With r²SCAN, we obtain for Cs2Be2Br5Cl (space group Cm) a reciprocal of the direction-averaged inverse hole effective mass of 3.421 m_0, a highest Γ-point phonon frequency of the simulation cell of 558.6 cm^-1 and a formation energy referenced to the C2/m phases of CsBeCl3 and CsBeBr3 of -2.442 meV per atom. With WC, we obtain for InGa5NP4As (space group R3) (remark: doubtful: it includes the strain energy of another functional's geometry) a formation energy referenced to the R3 phases of In6NP4As and Ga6NP4As of 2.992 meV per atom. With r²SCAN, we obtain for intermetallic Sc4Ru2RhSn (space group R-3m) an Im ε_inter at ħω = 3 eV of 12 and an Im ε_inter at ħω = 5 eV of 12. With r2SCAN+rVV10, we obtain for Ir(111) on RuB2(210) (ruthenium diboride structure) an interface separation energy of 4.03 J m⁻², an adhesion work (no more than twice the surface energy of the metal) of 4.03 J m⁻², a contact angle θ of 67 ° and an interfacial distance of 1.39 Å. Calculations on intermetallic Zr3NbFe8 (space group P-4m2) (double counting: fixed, bands: r2scan, kelvin: 600) with r2SCAN+DMFT at 600 K with a fixed double counting yield a relative DMFT spectral weight of the magnetic ions at the poorer gap edge (taken as 0 for no gap or a gap set by a wide band) of 0.00 %. Calculations on BaAl2O(BO3)2 (space group R32) with r²SCAN yield an E_form of -3.06 eV per atom. With r²SCAN, we obtain for lanthanum ruthenium tin boride (LaRu2Sn2B) (space group P4/mmm) an elastic tensor component C11 of 287 GPa, an elastic tensor component C12 of 95.8 GPa, an elastic tensor component C13 of 71.6 GPa, an elastic tensor component C33 of 211 GPa, an elastic tensor component C44 of 69.7 GPa and an elastic tensor component C66 of 104 GPa. With HSE06, we obtain for Hg8SeTe7 (space group R3m) a calculated band-gap energy of 0.00 eV. Calculations on SrRh6GeAs3 (space group P-6m2) with r²SCAN yield a shear modulus G of 71.8 GPa, an elastic modulus (E) of 190 GPa, a Poisson's ratio of 0.32, a ρ of 9.59 g/cm^3, a bulk modulus under hydrostatic loading of 180 GPa and a universal elastic anisotropy index of 0.10. With PBEsol, we obtain for alpha-ThSi2-type LaSi2 a lowest zone-center optical phonon frequency (negative if imaginary) of 112.8 cm^-1. With r²SCAN, we obtain for Ca2SeS (space group P4/mmm) a compression modulus of 56 GPa. Calculations on barium terbium indium sulfide (Ba3TbInS6) (space group R-3c) with r2SCAN+rVV10 shifted to the HSE06 gap yield an index of refraction at 589 nm for light polarized perpendicular to the c-axis of 2.41 and a refractive index at 589 nm for light polarized along c of 2.52. With r2SCAN+rVV10, we obtain for CaAg2(CO3)2 (space group P-3) a ∂E_g/∂p of 57.3 meV/GPa, a calculated band gap volume deformation potential of -2.56 eV, a calculated direct-gap volume deformation potential a_V of -2.94 eV and a bulk modulus under hydrostatic loading of 44.7 GPa. With r²SCAN, we obtain for Rh4Ir4Pt (space group I4/mmm) a Rh-4d N(E_F) per eV per Rh atom of 1.16, an Ir-5d N(E_F) per eV per Ir atom of 1.15 and a Pt-5d N(E_F) per eV per Pt atom of 0.65. Calculations on intermetallic Lu2Mg (space group P63/mmc) (using the Lu2In cell parameters) with r²SCAN yield a DOS near E_F (about ±0.2 eV) of 1.075 states/eV per atom, a ħω_p (directional average) of 2.493 eV, an ω_p (basal plane) of 2.547 eV, a bare c-axis plasma frequency ω_p,c of 2.381 eV, a ρ × λ (directional average) of 20.58 10⁻¹⁶ Ω m² and a ρλ figure of merit for basal-plane transport of 19.69 10⁻¹⁶ Ω m². Calculations on intermetallic Fe6Co (space group R-3) with r²SCAN yield a Re(ε) at 633 nm of -1.9 and an imaginary dielectric function ε_2(633 nm) of 19. With r2SCAN+rVV10 with HSE06 band edges, we obtain for TiAl(101) deposited on ZrO2(110) (polar orthorhombic hafnia structure) an electron Schottky barrier of 1.38 eV. Calculations on intermetallic Y2RuPtZn (space group Imm2) with r²SCAN yield an E_form of -0.79 eV per atom. With HSEsol, we obtain for the (001) face of intermetallic Pd8InGa2 (space group Immm) (thickness t = 18.2 Å) a DOS near E_F (about ±0.2 eV) of 0.276 states/eV per atom. With PET-OMat-S (machine-learned potential), we obtain for Sn2PtS3Se3 (space group P3m1) (remark: doubtful: it includes the strain energy of another functional's geometry) an E_form of -0.34 eV per atom. Calculations on barium tin chloride (BaSnCl4) (space group P4/mmm) with r²SCAN yield an electron band mass of 0.46 m_0. Calculations on tungsten platinum germanide (WPt2Ge3) (space group Pmc21) with r²SCAN yield a Bader partial charge averaged over W sites of 0.61 e, a Bader partial charge averaged over Pt sites of -0.70 e and a Bader partial charge averaged over Ge sites of 0.26 e. Calculations on sodium gold oxide (Na3AuO) (space group Pm-3m) with r²SCAN yield an E_form of -0.92 eV per atom. With r²SCAN, we obtain for intermetallic AgCu3Bi3 (space group I4mm) a ρ of 10.39 g/cm^3, a mean nearest-neighbour distance of 2.750 Å, a lattice parameter a of 3.439 Å, a cell parameter along the c axis of 25.01 Å and a mean first-shell distance at the Bi site of 3.384 Å.